Simulation summary

intermetallic TaV₂ in #65 by PBEsol → cell volume 175.3 Å³, number of formula units Z 4
SrInSnH in P3m1 by LDA → cell volume (4 atoms) 92.12 Å³
luzonite-type Al₀.₂₅Ga₀.₇₅As by LDA → cell volume 177.9 Å³, number of atoms in the cell 8, volume per atom 22.23 Å³
hafnium iron silicide (Hf₃Fe₂Si₃) in #63 by LDA → cell volume 464.0 Å³, number of atoms in the cell 32, volume per atom 14.50 Å³
barium cobalt fluoride (BaCoF₅) in #12 by r²SCAN+U → cell volume (14 atoms) 192.5 Å³, volume per atom 13.75 Å³
ordered W₀.₅Mo₀.₅N₂ in #4 by r2SCAN → cell volume (12 atoms) 112.7 Å³, volume per atom 9.390 Å³
strontium calcium cadmium sulfide (SrCaCdS₃) in #15 by MACE-MPA-0+D3(BJ) (machine-learned potential) → cell volume 553.5 Å³, number of atoms in the cell 24
C₁₄H₁₀CuO₄ in #14 by r²SCAN+rVV10 → cell volume 562.6 Å³, number of atoms in the cell 58
intermetallic TaIr₄Al₃ in #123 by r2SCAN → cell volume (8 atoms) 111.8 Å³
intermetallic ZrRuCu in #63 by r2SCAN → cell volume 191.5 Å³, number of formula units Z 4, volume per atom 15.96 Å³
Hg3Zn3S4Te2 in Cm by HSE06 → cell volume 620.0 Å³, number of formula units Z 2, volume per atom 25.83 Å³
MoAsP in #1 by PET-OMat-S (machine-learned potential) → cell volume (12 atoms) 191.9 Å³, volume per atom 15.99 Å³
aluminum titanium oxide (AlTi₂O₅) in #12 by HSE06 → cell volume 346.2 Å³, number of formula units Z 4
NaMnCl₃ (sodium manganese trichloride) in #62 by r²SCAN+U → cell volume 441.6 Å³, number of formula units Z 4, volume per atom 22.08 Å³
anti-Ruddlesden–Popper Ca₄As₂O in #139 by HSE06 → cell volume 318.0 Å³, number of atoms in the cell 14
intermetallic NbCoAl₅ in #123 by BEEF-vdW → cell volume 108.3 Å³, number of atoms in the cell 7, volume per atom 15.47 Å³
CoSbTe in #31 by r2SCAN → cell volume (Z = 2) 125.5 Å³, volume per atom 20.92 Å³
antiperovskite Sc₃AlC in #221 by r²SCAN+rVV10 → cell volume (Z = 1) 90.70 Å³
TlCaCl3 in Pnma by r²SCAN+rVV10 → cell volume 569.0 Å³, number of atoms in the cell 20, volume per atom 28.45 Å³
Ru2NiCu5 in C2/m by PET-OMat-S (machine-learned potential) → cell volume (Z = 2) 198.8 Å³, volume per atom 12.42 Å³
InTe (indium monotelluride) in #187 by r²SCAN+D3(BJ) → cell volume 287.9 Å³, number of formula units Z 4
TiPt in P-3m1 by r2SCAN → cell volume 93.90 Å³, number of formula units Z 3
LiAsSe₂ in #160 by PBEsol → cell volume (hexagonal axes, 12 atoms) 247.3 Å³
iron silicide (Fe₆Si) in #166 by r2SCAN → cell volume (hexagonal axes, 21 atoms) 241.1 Å³